Within r²SCAN, Y₁₂Co₆Zn (#204) is found to have an interstitial electron count per f.u. of 1.39.
Within r²SCAN, Sr₅Pd₂Au (#140) is found to have an interstitial electron count per f.u. of 0.10.